Simulation summary

At the MACE-MPA-0 (machine-learned potential) level, Pd6AgGa2 [Fmmm, orthorhombic] shows a volume of 15 Å³ per atom.

At the HSEsol+SOC level, Ti5Nb [P-62m, hexagonal] shows a calculated band gap of 0.0 eV.

According to r2SCAN+rVV10, fluorite-type BaCl2 (at 300 K) has a frequency below which heat is carried in 100 nm grains (50%) of 60 cm-1 and a frequency below which heat is carried in 100 nm grains (90%) of 143 cm-1.

At the r²SCAN level, CaRh3GeSi [P-6m2] shows a field gradient Vzz (Ca) of 1.30 ×10²¹ V/m², a field gradient's asymmetry (Ca) of 0.00, a quadrupole coupling size (Ca) of 1.28 MHz, a highest NQR line (Ca) of 0.274 MHz, a field gradient Vzz (Rh) of 5.92 ×10²¹ V/m² and a field gradient's asymmetry (Rh) of 0.05.

At the GGA-PBEsol level, Na3ZnF6 [R3, rhombohedral] shows an energy of formation of -2.3 eV per atom.

According to r2SCAN+rVV10, Na3Pm2AcSe6 [C2/m] has a nearest neighbours (Pm–Se) of 2.95 Å, a nearest neighbours (Na–Se) of 2.97 Å and a nearest neighbours (Ac–Se) of 3.07 Å.

According to r²SCAN, Zr4FeAl [P4/mcc] has a states at the Fermi level per eV per atom of its element (Zr 4d) of 1.02, a states at the Fermi level per eV per atom of its element (Fe 3d) of 0.62 and a states at the Fermi level per eV per atom of its element (Al 3p) of 0.42.

At the r2SCAN+rVV10 level, La2SbS [P-3m1, trigonal] shows a states at the Fermi level of 0.42 per eV per atom.

At the PET-OMat-S (machine-learned potential) level, AuIrTe2 [R-3m, rhombohedral] shows an energy of formation of -0.2 eV per atom.

At the r²SCAN level, Va_N^{0} in orthorhombic MgSnN2 (site 4a at 0.09 0.13 0.38, N-rich) shows a defect formation energy of 1.9 eV.

At the r²SCAN level, KNiIO6 [P312, trigonal] shows an electrons per atom (filled shells, K 3p) of 6.0, a band centre from the valence band top (filled shells, K 3p) of -10.57 eV, an electrons per atom (filled shells, Ni 3d) of 8.0, a band centre from the valence band top (filled shells, Ni 3d) of -2.64 eV, an electrons per atom (filled shells, I 5p) of 1.4 and a band centre from the valence band top (filled shells, I 5p) of -6.07 eV.

According to HSE, ZnGa2ON2 [Cmc21] has a calculated band gap of 2.9 eV.

At the r2SCAN+rVV10 level, rutile-type iridium oxide (110) deposited on cubic Ta3Al2C(100) shows a work of separation of 4.36 J/m², a shortest distance across of 1.84 Å and a contact potential of 1.78 eV.

At the r2SCAN+U level, KTl2Co2F7 [C2, monoclinic] shows a hole mass (along b) of 23 m_e and a hole mass (along c) of 25 m_e.

At the r²SCAN level, V4AlSn [P3m1, trigonal] shows an energy of formation of -0.1 eV per atom.

According to phonons at Γ and the response to a field (r2SCAN+rVV10), BaIn4Se7 [Pmn2_1, orthorhombic] has a static permittivity, as AMSET was given it of 15.1 and a polar phonon's effective energy of 13 meV.

According to r²SCAN, MnAgF6 [R-3, rhombohedral] (on the lattice of ReAgF6) has a density of states within about 0.2 eV of the Fermi level of 1.016 states/eV per atom, a spin polarisation near the Fermi level of 11.34 % and a largest spin moment on one atom of 2.799 μB.

According to GLLB-SC, MgBeZn4S6 [Cm, monoclinic] has a calculated smallest direct gap of 4.410 eV.

At the r²SCAN level, Sc4Pt2Ga5 [P2/m, monoclinic] (remark: metallic, and in good metals electrons carry most of the heat) shows a bulk over shear modulus of 1.94, a longitudinal sound speed of 4.61 km/s, a transverse sound speed of 2.55 km/s, a mean sound speed of 2.84 km/s, a Debye temperature of 321 K and a minimum lattice thermal conductivity of 0.78 W/(m K).

At the r²SCAN level, Eu2PdSi3 [P6/mmm, hexagonal] shows a wavelength (dip in reflectance) of 440 nm and a reflectance (dip in reflectance) of 38 %.

According to r2SCAN+rVV10, gold(001) on a tantalum carbide (001) substrate has a work of separation of 2.07 J/m², a work of adhesion (at most twice the metal's surface energy) of 2.07 J/m², a contact angle of 61 degrees and a spacing of 2.39 Å.

According to r²SCAN, La3Fe2Sn7 [Cmmm, orthorhombic] has a nearest neighbours (Fe–Sn) of 2.54 Å and a nearest neighbours (La–Sn) of 3.32 Å.

At the r2SCAN+rVV10 level, TiMn3RuP4 [P2_1/m, monoclinic] shows a volume of 14 Å³ per atom.

At the HSE level, F on O's site next to In on Zn's site in wurtzite ZnO [P63mc] shows a binding energy (positive if they attract) (F_O(+1) + In_Zn(+1) → F_O–In_Zn(+2)) of -0.77 eV and a binding energy (positive if they attract) (F_O(+1) + In_Zn(+1) + 2 e⁻ → F_O–In_Zn(0)) of -0.56 eV.

According to r²SCAN, Sc5HfCo6 [Cmmm, orthorhombic] has an energy of formation of -0.3 eV per atom.

According to r²SCAN, Sc4RuCu2In [R-3m] has a mean Bader basin volume (Sc) of 11.5 Å³, a mean Bader basin volume (Ru) of 28.2 Å³, a mean Bader basin volume (Cu) of 21.1 Å³ and a mean Bader basin volume (In) of 28.8 Å³.

According to r2SCAN+rVV10, Ca3Sn2S7 [P6_3, hexagonal] (at 300 K) has a lattice thermal conductivity (a) of 1.8 W/(m K), a lattice thermal conductivity (b) of 1.8 W/(m K) and a lattice thermal conductivity (c) of 4.8 W/(m K).

At the r²SCAN level, ZnS [P3m1] (+1% biaxial strain in the (11-20) plane) shows a calculated smallest direct gap of 2.595 eV. Experiment gives unstrained ZnS (β, F-43m) a band gap of 3.6 eV (0 K).

According to r²SCAN, LaRhIr [Imma, orthorhombic] has a plasma energy of 3.1 eV, a root mean square Fermi speed of 0.43 ×10⁶ m/s, a coupling weighted logarithmic mean phonon energy of 12 meV, a coupling weighted root mean square phonon energy of 13 meV, a lambda times mean square phonon energy of 54 meV² and a phonon energy below which half of lambda lies of 12 meV.

According to r2SCAN+rVV10 with HSE06 band edges, Br_i in NaBr·2H2O [P2_1/c, monoclinic] has a unpaired electrons (charge +1) of 0.00, a unpaired electrons (charge 0) of 1 and a unpaired electrons (charge -1) of 0.00.

At the r²SCAN level, the (10-11) surface of Pd3Pb2Se2 [R-3m] (ending in half a plane of PdPb over Se) shows a tensile surface stress averaged over directions of 0.9 N/m.

At the r2SCAN with HSE06 band edges level, La on Ca's site in CaBi2HfO6 [R3] (in the growth that favours it most) shows a formation energy with Fermi level in mid gap of 0.53 eV.